At the r²SCAN level, orthorhombic CuSrO2 (at 300 kelvin) shows a median speed of the phonons responsible for heat conduction along the easiest heat-flow direction of 2.7 km s⁻¹ and a median τ of heat-carrying phonons along the κ_max direction of 7.8 ps.
According to r2SCAN+rVV10, Ge2SiAs3 (No. 12) (at 600 kelvin) has a median heat-carrier speed in the least thermally conductive direction of 0.81 km s⁻¹ and a median lifetime of the phonons responsible for heat conduction along the hardest heat-flow direction of 34 ps.
According to r2SCAN+rVV10, In2CaSe4 (No. 66) (at 600 kelvin) has a median speed of the phonons responsible for heat conduction along the easiest heat-flow direction of 1.5 km s⁻¹ and a median τ of heat-carrying phonons along the κ_max direction of 3.0 ps.
At the r²SCAN level, NdRbO2 (No. 166) (at 600 kelvin) shows a median heat-carrier speed in the least thermally conductive direction of 1.7 km s⁻¹ and a median lifetime of the phonons responsible for heat conduction along the hardest heat-flow direction of 4.7 ps.
According to r2SCAN+rVV10, MnPS4 (C2/m) (at 300 K) has a median heat-carrier speed in the least thermally conductive direction of 1.7 km s⁻¹ and a median lifetime of the phonons responsible for heat conduction along the hardest heat-flow direction of 66 ps.
According to r2SCAN+rVV10, Zn2BaSb2 (No. 62) (at 300 kelvin) has a median heat-carrier speed in the least thermally conductive direction of 1.2 km s⁻¹ and a median lifetime of the phonons responsible for heat conduction along the hardest heat-flow direction of 11 ps.
According to r2SCAN+rVV10, DyNaSe2 (No. 166) (at 600 kelvin) has a median speed of the phonons responsible for heat conduction along the easiest heat-flow direction of 1.4 km s⁻¹ and a median τ of heat-carrying phonons along the κ_max direction of 5.3 ps.
At the r2SCAN+rVV10 level, HoO2H2Cl (No. 11) (at 300 kelvin) shows a median heat-carrier speed in the least thermally conductive direction of 1.8 km s⁻¹ and a median lifetime of the phonons responsible for heat conduction along the hardest heat-flow direction of 19 ps.
According to r2SCAN+rVV10, InYSe3 (No. 160) (at 300 kelvin) has a median speed of the phonons responsible for heat conduction along the easiest heat-flow direction of 1.4 km s⁻¹ and a median τ of heat-carrying phonons along the κ_max direction of 23 ps.
At the r²SCAN level, RuO5P (No. 15) (at 300 kelvin) shows a median heat-carrier speed in the least thermally conductive direction of 2.0 km s⁻¹ and a median lifetime of the phonons responsible for heat conduction along the hardest heat-flow direction of 4.7 ps.
At the r²SCAN level, anti-bixbyite Ca3N2 (at 600 kelvin) shows a median phonon group velocity (heat-carrying modes) of 3.6 km s⁻¹.
At the r2SCAN+rVV10 level, Ca2P2Se6 (No. 148) (at 600 kelvin) shows a median speed of the phonons responsible for heat conduction along the easiest heat-flow direction of 1.5 km s⁻¹ and a median τ of heat-carrying phonons along the κ_max direction of 5.0 ps.